Simulation summary

1. monoclinic Na3Pa2Se6Ti in C2/m, No. 12: r2SCAN formation energy per atom -1.50 eV per atom